DFT results

crystal & space group & method & result \\
\hline
cubic lead iron hydride (Pb$_2$FeH$_6$) & Fm$\bar{3}$m & revPBE & unit cell volume (36 atoms) 418.7 Å³ \\
Sc2RhIr11Sn2B2 & P4mm & r2SCAN meta-GGA & volume of the conventional unit cell (Z = 1) 259.6 Å³; volume per atom 14.42 Å³ \\